DFT results

rhombohedral CePa3Se8 [R-3m] was studied in r2SCAN+rVV10, where its magnetic moment at the Ce site equals 0.97 Bohr magnetons. Within HSE06, monoclinic Br4CdCsLi [P21/m] is found to have a computed direct band gap of 4.19 eV and a computed band gap including spin-orbit coupling of 4.13 eV.